{"compound": "Ga₃PdSr₄", "space_group": "Pmm2", "method": "r²SCAN", "unscreened Drude plasma energy [eV]": 2.71, "minimum unscreened plasma energy over polarizations [eV]": 1.84, "lowest plasmon energy [eV]": 10.47, "localized surface plasmon resonance quality factor −ε_1/ε_2 at 633 nm": 0.33, "total solar absorptance of an opaque surface [%]": 45, "visible light transmission (VLT) through a 10 nm film [%]": 41}
{"compound": "Sn₂PdRuSr", "space_group": "P4/nmm", "method": "r²SCAN", "volume per atom [A^3/atom]": 22.9}
{"compound": "Co₂Na₇RbO₆", "space_group": "C2/m", "method": "r2SCAN+U", "formation energy from the elements [eV/atom]": -1.42}
{"compound": "Ca2La2Ag2Se3S3", "space_group": "Pmn21", "system": "(102) surface", "method": "r²SCAN", "γ_surf [J m-2]": 0.67}
{"compound": "Rh2MoO6", "space_group": "P42/mnm", "system": "neutral O vacancy (site 2 of 2), 36-atom cell", "method": "PBEsol+DMFT", "long-time d-shell moment in the paramagnet (maximum over sites) [μ_B]": 0.081, "maximum equal-time d-shell moment [μ_B]": 1.560}
{"compound": "Hf₃SiO₈", "space_group": "I4̄2m", "system": "electrons in the conduction band", "method": "HSE06 + spin-orbit coupling", "S (600 K, doping 1e+18 cm⁻³) [uV/K]": -753, "S (600 K, doping 1e+19 cm⁻³) [uV/K]": -555, "S (600 K, doping 1e+20 cm⁻³) [uV/K]": -360, "S (600 K, doping 1e+21 cm⁻³) [uV/K]": -181}
{"compound": "Co₂SrO₄", "space_group": "Pmmn", "method": "r2SCAN+U", "VB1–VB2 splitting [eV]": 0.00}
{"compound": "ordered GaTe₀.₅S₀.₅", "space_group": "P3̄m1", "system": "+1.6% uniaxial strain along [1-100]", "method": "BEEF-vdW", "elastic strain energy [meV per atom]": 1.183, "uniaxial stress σ (positive in tension) [GPa]": 0.976}
{"compound": "K₂C₂O₄ (dipotassium oxalate)", "space_group": "Pbam", "method": "r²SCAN", "B/G ratio": 3.12, "longitudinal sound velocity [km/s]": 4.63, "transverse acoustic velocity [km/s]": 2.19, "average acoustic velocity [km/s]": 2.47, "Debye characteristic temperature [K]": 304, "κ_min [W/m-K]": 0.86}
{"compound": "NiPdTaTe₃", "space_group": "P2₁/m", "system": "freestanding sheet, 2 layers", "method": "r2SCAN+D3(BJ)", "mean nearest-neighbour (NN) spacing [Å]": 2.578, "z_max − z_min of the atomic positions [Å]": 11.00, "mean layer spacing [Å]": 6.976}
{"compound": "Au₈Ag₃Sr", "space_group": "R3m", "method": "r²SCAN", "C_abs/V of a small sphere in water (400–700 nm) [μm²/μm³]": 26, "C_abs/V of a small sphere in water (700–1350 nm) [μm²/μm³]": 4.1}
{"compound": "L12 Cu₃Pt", "system": "+3% uniaxial strain along [110]", "method": "MEAM (force field)", "remark": "without LO-TO splitting", "highest phonon wavenumber at q = 0 (without LO–TO splitting) [1/cm]": 201}
{"compound": "CaCuO₅As", "space_group": "P2₁2₁2₁", "method": "r²SCAN", "44 component of the elastic stiffness tensor in Voigt notation [GPa]": 28.2, "55 component of the elastic stiffness tensor in Voigt notation [GPa]": 42.7, "66 component of the elastic stiffness tensor in Voigt notation [GPa]": 46.9}
{"compound": "Bi₂PtNi", "space_group": "P3̄m1", "method": "LDA", "N(E) within ~0.2 eV of E_F [states/eV per atom]": 0.532, "average v_F [10⁵ m/s]": 7.602}
{"compound": "SnGaZnAs₃(0 1 1) surface", "space_group": "C222₁", "method": "r²SCAN", "VBM depth below vacuum [eV]": 5.09}
{"compound": "Ir₂YSi₂", "space_group": "P4/nmm", "system": "+2.4% uniaxial strain along [001], other dimensions held", "method": "r²SCAN", "N(E) within ~0.2 eV of E_F [states/eV per atom]": 0.496, "elastic strain energy [meV per atom]": 7.875, "uniaxial stress σ (positive in tension) [GPa]": 6.357}